| crystal | symmetry | theory | result |
|---|---|---|---|
| Y3Mg3Pt2Au | P-62m | DFT-r2SCAN | absorption cross section per unit volume of a small sphere in water from 400 to 700 nm 22 μm²/μm³; absorption cross section per unit volume of a small sphere in water from 700 to 1350 nm 6.6 μm²/μm³ |
| hexagonal ordered Hf0.5Ti0.5B2 | P6/mmm | DFT-r2SCAN | absorption cross section per unit volume of a small sphere in water from 400 to 700 nm 14 μm²/μm³; absorption cross section per unit volume of a small sphere in water from 700 to 1350 nm 4.4 μm²/μm³ |
| Sr2IrSnN | P4/mmm | DFT-r2SCAN | absorption cross section per unit volume of a small sphere in water from 400 to 700 nm 30 μm²/μm³; absorption cross section per unit volume of a small sphere in water from 700 to 1350 nm 6.8 μm²/μm³ |
| tetragonal La2Zn4Ga3Sn | P-4m2 | DFT-r2SCAN | absorption cross section per unit volume of a small sphere in water from 400 to 700 nm 12 μm²/μm³; absorption cross section per unit volume of a small sphere in water from 700 to 1350 nm 4.9 μm²/μm³ |
| tetragonal BaAu4Ge3 | P4/mmm | DFT-r2SCAN | absorption cross section per unit volume of a small sphere in water from 400 to 700 nm 17 μm²/μm³; absorption cross section per unit volume of a small sphere in water from 700 to 1350 nm 6.4 μm²/μm³ |
| tetragonal FePdAl2 | P4/mmm | DFT-r2SCAN | absorption cross section per unit volume of a small sphere in water from 400 to 700 nm 17 μm²/μm³; absorption cross section per unit volume of a small sphere in water from 700 to 1350 nm 6.4 μm²/μm³ |
| La3Pd2CuAl3 | P-62m | DFT-r2SCAN | absorption cross section per unit volume of a small sphere in water from 400 to 700 nm 18 μm²/μm³; absorption cross section per unit volume of a small sphere in water from 700 to 1350 nm 4.5 μm²/μm³ |
| Ba2Pt5Cu5 | Pmmm | DFT-r2SCAN | absorption cross section per unit volume of a small sphere in water from 400 to 700 nm 15 μm²/μm³; absorption cross section per unit volume of a small sphere in water from 700 to 1350 nm 3.5 μm²/μm³ |
| monoclinic La2Ir2Ga3 | C2/m | DFT-r2SCAN | absorption cross section per unit volume of a small sphere in water from 400 to 700 nm 15 μm²/μm³; absorption cross section per unit volume of a small sphere in water from 700 to 1350 nm 6.1 μm²/μm³ |
| monoclinic Cu3Au8 | C2/m | DFT-r2SCAN | absorption cross section per unit volume of a small sphere in water from 400 to 700 nm 31 μm²/μm³; absorption cross section per unit volume of a small sphere in water from 700 to 1350 nm 1.4 μm²/μm³ |
| Sc3ZrPt2 | Pmc21 | DFT-r2SCAN | absorption cross section per unit volume of a small sphere in water from 400 to 700 nm 17 μm²/μm³; absorption cross section per unit volume of a small sphere in water from 700 to 1350 nm 6.1 μm²/μm³ |
| tetragonal LaMg2PtSi | I4mm | DFT-r2SCAN | absorption cross section per unit volume of a small sphere in water from 400 to 700 nm 18 μm²/μm³; absorption cross section per unit volume of a small sphere in water from 700 to 1350 nm 4.6 μm²/μm³ |
| tetragonal La2ScIr4Si3 | P-4m2 | DFT-r2SCAN | absorption cross section per unit volume of a small sphere in water from 400 to 700 nm 11 μm²/μm³; absorption cross section per unit volume of a small sphere in water from 700 to 1350 nm 6.5 μm²/μm³ |
| Pd3Ag5 | Cmmm | DFT-r2SCAN | absorption cross section per unit volume of a small sphere in water from 400 to 700 nm 23 μm²/μm³; absorption cross section per unit volume of a small sphere in water from 700 to 1350 nm 6.9 μm²/μm³ |
| MgAg4Au4 | I4/mmm | DFT-r2SCAN | absorption cross section per unit volume of a small sphere in water from 400 to 700 nm 34 μm²/μm³; absorption cross section per unit volume of a small sphere in water from 700 to 1350 nm 1.2 μm²/μm³ |
| cubic V6CoPt | Pm-3 | DFT-r2SCAN | absorption cross section per unit volume of a small sphere in water from 400 to 700 nm 10 μm²/μm³; absorption cross section per unit volume of a small sphere in water from 700 to 1350 nm 2.5 μm²/μm³ |
| WPd6Zn | P4/mmm | DFT-r2SCAN | absorption cross section per unit volume of a small sphere in water from 400 to 700 nm 8.6 μm²/μm³; absorption cross section per unit volume of a small sphere in water from 700 to 1350 nm 2.8 μm²/μm³ |
| hexagonal Ta3AuC2 | P6_3/mmc | DFT-r2SCAN | absorption cross section per unit volume of a small sphere in water from 400 to 700 nm 15 μm²/μm³; absorption cross section per unit volume of a small sphere in water from 700 to 1350 nm 4.7 μm²/μm³ |
| hexagonal YCuO3 | P6_3cm | DFT-r2SCAN | absorption cross section per unit volume of a small sphere in water from 400 to 700 nm 24 μm²/μm³; absorption cross section per unit volume of a small sphere in water from 700 to 1350 nm 6.9 μm²/μm³ |
| orthorhombic YSc2Ag | Pnma | DFT-r2SCAN | absorption cross section per unit volume of a small sphere in water from 400 to 700 nm 24 μm²/μm³; absorption cross section per unit volume of a small sphere in water from 700 to 1350 nm 5.6 μm²/μm³ |
| MgAu10 | C2/m | DFT-r2SCAN | absorption cross section per unit volume of a small sphere in water from 400 to 700 nm 30 μm²/μm³; absorption cross section per unit volume of a small sphere in water from 700 to 1350 nm 1.2 μm²/μm³ |
| rhombohedral Sc4AgAu3 | R-3m | DFT-r2SCAN | absorption cross section per unit volume of a small sphere in water from 400 to 700 nm 26 μm²/μm³; absorption cross section per unit volume of a small sphere in water from 700 to 1350 nm 9.5 μm²/μm³ |
| rhombohedral CsAmSe2 | R-3m | r²SCAN+rVV10 | absorption cross section per unit volume of a small sphere in water from 400 to 700 nm 7.7 μm²/μm³ |
| orthorhombic YPtAl3 | Pnma | DFT-r2SCAN | absorption cross section per unit volume of a small sphere in water from 400 to 700 nm 15 μm²/μm³; absorption cross section per unit volume of a small sphere in water from 700 to 1350 nm 6.5 μm²/μm³ |
| tetragonal Mg2AgAu2 | P4/mbm | DFT-r2SCAN | absorption cross section per unit volume of a small sphere in water from 400 to 700 nm 16 μm²/μm³; absorption cross section per unit volume of a small sphere in water from 700 to 1350 nm 1.9 μm²/μm³ |
| tetragonal Cu2As | P4/nmm | DFT-r2SCAN | absorption cross section per unit volume of a small sphere in water from 400 to 700 nm 16 μm²/μm³; absorption cross section per unit volume of a small sphere in water from 700 to 1350 nm 6.3 μm²/μm³ |
| orthorhombic YNiZn2 | Cmcm | DFT-r2SCAN | absorption cross section per unit volume of a small sphere in water from 400 to 700 nm 24 μm²/μm³; absorption cross section per unit volume of a small sphere in water from 700 to 1350 nm 4.6 μm²/μm³ |
| hexagonal In3Ga4Ge2 | P-62m | DFT-r2SCAN | absorption cross section per unit volume of a small sphere in water from 400 to 700 nm 4.3 μm²/μm³; absorption cross section per unit volume of a small sphere in water from 700 to 1350 nm 1.5 μm²/μm³ |
| tetragonal La3SbN | P4/mbm | r²SCAN+rVV10 | absorption cross section per unit volume of a small sphere in water from 400 to 700 nm 21 μm²/μm³; absorption cross section per unit volume of a small sphere in water from 700 to 1350 nm 9.8 μm²/μm³ |
| SrCu2Ga | R-3m | DFT-r2SCAN | absorption cross section per unit volume of a small sphere in water from 400 to 700 nm 41 μm²/μm³; absorption cross section per unit volume of a small sphere in water from 700 to 1350 nm 3.5 μm²/μm³ |
| C15 Laves phase BaRh2 | - | DFT-r2SCAN | absorption cross section per unit volume of a small sphere in water from 400 to 700 nm 19 μm²/μm³; absorption cross section per unit volume of a small sphere in water from 700 to 1350 nm 5.9 μm²/μm³ |
| La4In5Ge2 | P2/m | DFT-r2SCAN | absorption cross section per unit volume of a small sphere in water from 400 to 700 nm 17 μm²/μm³; absorption cross section per unit volume of a small sphere in water from 700 to 1350 nm 5.5 μm²/μm³ |